| crystal | symmetry | method | remark | result |
|---|---|---|---|---|
| Al7MgSr2 | P-4m2, no. 115 | r²SCAN | - | unit-cell volume 227.8 Å³; number of formula units Z 1 |
| A15 V3Ir | Pm-3n | RPBE | - | unit-cell volume 111.4 Å³; number of atoms in the cell 8 |
| NaCdBi | F-43m | SOGGA | - | unit-cell volume (12 atoms) 346.9 Å³; volume per atom 28.91 Å³ |
| UNTe | P4/nmm, no. 129 | GGA-PBE | - | unit-cell volume (Z = 2) 127.0 Å³; volume per atom 21.16 Å³ |
| double perovskite NbYbSr2O6 | - | revPBE | - | unit-cell volume (20 atoms) 289.2 Å³ |
| ScAg2Ga | P4/mmm | optB88-vdW | - | unit-cell volume (Z = 1) 75.25 Å³ |
| Al4RhSrGe2 | P4/mmm, no. 123 | r²SCAN | - | unit-cell volume 151.6 Å³; number of atoms in the cell 8 |
| Ge5Si | Imm2, no. 44 | GGA-PBE | - | unit-cell volume (12 atoms) 279.4 Å³; volume per atom 23.29 Å³ |
| lead monoselenide | P6_3/mmc, no. 194 | GFN1-xTB (tight binding) | - | unit-cell volume (4 atoms) 129.7 Å³; volume per atom 32.42 Å³ |
| Ru2Sc3C3 | Cmcm, no. 63 | r²SCAN | - | unit-cell volume (32 atoms) 409.6 Å³ |
| AgSr2O2F2 | I4/mmm, no. 139 | r²SCAN | - | unit-cell volume 216.9 Å³; number of atoms in the cell 14 |
| VP3O4 | P4/n, no. 85 | r²SCAN+U | - | unit-cell volume 284.6 Å³; number of atoms in the cell 16; volume per atom 17.79 Å³ |
| AuLa2CaSr | P4/mmm, no. 123 | GGA-PBEsol | - | unit-cell volume 198.4 Å³; number of atoms in the cell 5 |
| Sn2NiAuPd | P3m1, no. 156 | GGA-PBEsol | - | unit-cell volume (Z = 1) 90.22 Å³ |
| InRb2SbO3 | R3m, no. 160 | HSE | - | unit-cell volume (hexagonal axes, 21 atoms) 503.4 Å³ |
| ZnHgS2 | P3m1, no. 156 | r²SCAN | - | unit-cell volume 90.40 Å³; number of atoms in the cell 4; volume per atom 22.60 Å³ |
| Sc4BBr5 | C2/m | r²SCAN | - | unit-cell volume (20 atoms) 471.0 Å³ |
| AlCo2Ce2As | P4mm, no. 99 | PET-OMat-S (machine-learned potential) | - | unit-cell volume 118.0 Å³; number of atoms in the cell 6 |
| BaGaSi | P-6m2 | r²SCAN+rVV10 | - | unit-cell volume (3 atoms) 79.17 Å³; volume per atom 26.39 Å³ |
| Pd2AgLiF6 | R3, no. 146 | r²SCAN | - | unit-cell volume (hexagonal axes) 396.3 Å³; number of atoms in the cell 30; volume per atom 13.21 Å³ |
| Sn2Fe4TaHf | P4/mmm, no. 123 | r²SCAN | - | unit-cell volume (8 atoms) 121.0 Å³ |
| CuCeOS | P4/nmm, no. 129 | r²SCAN | - | unit-cell volume 131.5 Å³; number of atoms in the cell 8 |
| Co3Al3Pt2Ir4 | I4/mmm, no. 139 | r²SCAN | doubtful: it relaxed to a cell whose proportions differ from the given one's by over 8% | unit-cell volume (Z = 2) 323.8 Å³ |
| Nb2Cr4Si5 | Ibam, no. 72 | GGA-PBE | - | unit-cell volume (44 atoms) 575.5 Å³ |